Simulation summary

Within r2SCAN meta-GGA, LiSiBO4 (space group R3) is found to have a conventional cell volume (hexagonal axes, 126 atoms) of 1163 Å³.
Within r2SCAN meta-GGA, Li4MnO3 (space group Imm2) is found to have a cell volume V of 153.4 Å³ and a number of atoms in the cell of 16.
ZnCd4S2Te3 (space group R3m) was studied in GGA-PBEsol, where its volume of the conventional unit cell (hexagonal axes) equals 871.4 Å³ and its number of formula units Z equals 3.
Within GGA-PBEsol, Ni2Ga2Sn (space group P-3m1) is found to have a cell volume of 75.47 Å³ and a number of formula units Z of 1.
Within r2SCAN meta-GGA, Ti6Be2C7 (space group R-3m) is found to have a unit cell volume (hexagonal axes, Z = 3) of 426.2 Å³ and a volume per atom of 9.470 Å³.
rock-salt InN (space group Fm-3m) was studied in WC, where its unit cell volume (8 atoms) equals 102.7 Å³.
Within HSE06 hybrid DFT, BaMg2P2 (space group Pnma) is found to have a unit cell volume (20 atoms) of 484.0 Å³ and a volume per atom of 24.20 Å³.
Within rev-vdW-DF2, As5P (space group Aem2) is found to have a cell volume V of 532.5 Å³ and a number of formula units Z of 4.
CdZn3Se3Te (space group R3m) was studied in PBEsol+D3(BJ), where its volume of the unit cell (hexagonal axes) equals 584.2 Å³ and its number of atoms in the cell equals 24.
Within PET-OMat-S (machine-learned potential), YScAlN3 (space group P3m1) is found to have a conventional cell volume (Z = 1) of 69.20 Å³ and a volume per atom of 11.53 Å³.
Within r²SCAN+rVV10, Ag8PbMg25In6Te40 (space group P-4) is found to have a cell volume V (Z = 1) of 2680 Å³.
MoNbCN (space group P4/mmm) was studied in GGA-PBE, where its cell volume (4 atoms) equals 42.82 Å³ and its volume per atom equals 10.71 Å³.